LaCu2InO4 (P-3m1); OFR2; volume of the unit cell: 127.0 Å³; number of formula units Z: 1; volume per atom: 15.88 Å³
Rb$_3$Nb$_2$AsSe$_{11}$ (Cc); revTPSS; volume of the unit cell (68 atoms): 2069 Å³; volume per atom: 30.43 Å³
Ni$_2$CuSn (Pmm2); MACE-MPA-0 (machine-learned potential); cell volume V: 106.6 Å³; number of formula units Z: 2
SnC (tin monocarbide) (R$\bar{3}$m); PBEsol; unit cell volume (hexagonal axes): 196.5 Å³; number of atoms in the cell: 12
Mg3ZnS4 (Cm); PBEsol; unit cell volume (16 atoms): 347.1 Å³
CdZnO2 (P3m1); PET-MAD-S 1.6 (machine-learned potential); volume of the unit cell: 55.57 Å³; number of atoms in the cell: 4
NiAg2CuAl4 (P3m1); r²SCAN-L; cell volume V (Z = 1): 121.1 Å³; volume per atom: 15.14 Å³
V5Ni4P4 (I4/m); r2SCAN; volume of the unit cell (Z = 2): 302.4 Å³
KInSe$_2$ (C2/c); HSEsol; volume of the unit cell (Z = 16): 2001 Å³
Hf$_5$TiZn$_4$ (P4/mmm); r2SCAN; cell volume: 182.0 Å³; number of formula units Z: 1
Ag$_3$Cu$_2$AuIn$_2$ (Pmm2); PBEsol; cell volume (8 atoms): 135.6 Å³
fluorite magnesium difluoride; PBE; cell volume V: 125.3 Å³; number of atoms in the cell: 12
Sr$_5$CaO$_6$ (C2/m); MACE-MPA-0 (machine-learned potential); unit cell volume: 407.7 Å³; number of atoms in the cell: 24
cubic barium difluoride (Fm$\bar{3}$m); PET-MAD-S 1.6 (machine-learned potential); conventional cell volume (12 atoms): 237.3 Å³
marcasite ferrous disulfide; PBE; volume of the unit cell (Z = 2): 81.27 Å³
Nb3Rh (Pm-3n); MS2; unit-cell volume: 134.8 Å³; number of formula units Z: 2; volume per atom: 16.85 Å³
MgLa2WO6 (R-3); PBE; unit cell volume (hexagonal axes): 381.7 Å³; number of formula units Z: 3
Li2Pd3B (P4332); r2SCAN; unit cell volume (24 atoms): 310.8 Å³
Hf$_2$VS$_6$ (R$\bar{3}$); r²SCAN+D3(BJ); volume of the conventional unit cell (hexagonal axes, 27 atoms): 560.1 Å³; volume per atom: 20.75 Å³
Co$_3$Si (P6$_3$/mmc); PBEsol; conventional cell volume: 80.82 Å³; number of formula units Z: 2; volume per atom: 10.10 Å³
BaPtSb (P$\bar{6}$m2); r2SCAN; cell volume (Z = 1): 89.55 Å³
Li$_6$Ca$_2$Rh$_6$As$_7$ (P$\bar{6}$); r²SCAN+rVV10; unit cell volume: 330.1 Å³; number of formula units Z: 1
GaAlP2 (P3m1); PBEsol+D3; unit-cell volume (4 atoms): 81.42 Å³
SiGeC$_3$ (Cm); GFN1-xTB (tight binding); volume of the conventional unit cell (20 atoms): 215.1 Å³
BSeF (Amm2); PET-MAD-S 1.6+D3(BJ) (machine-learned potential); unit cell volume: 117.9 Å³; number of formula units Z: 2
BaAlGa$_3$O$_7$ (P6$_3$); MACE-MPA-0 (machine-learned potential); volume of the conventional unit cell: 310.1 Å³; number of formula units Z: 2
Hf$_2$Mn$_3$Co (R$\bar{3}$m); PBEsol; unit cell volume (hexagonal axes): 240.1 Å³; number of atoms in the cell: 18
ScRuGa (Imma); r2SCAN; conventional cell volume (Z = 4): 196.2 Å³; volume per atom: 16.35 Å³
LiCd$_2$InSe$_4$ (I$\bar{4}$2m); AM05; volume of the conventional unit cell (Z = 2): 439.7 Å³; volume per atom: 27.48 Å³
TbB$_2$C$_2$ (P4/mbm); r2SCAN; unit-cell volume (10 atoms): 102.6 Å³
Nb$_2$Mo$_2$MnBeAlSi (Ima2); r2SCAN; volume of the unit cell: 462.4 Å³; number of atoms in the cell: 32
K$_2$Fe(SO$_4$)F$_2$ (P2$_1$/m); r²SCAN+U; cell volume V: 305.0 Å³; number of atoms in the cell: 20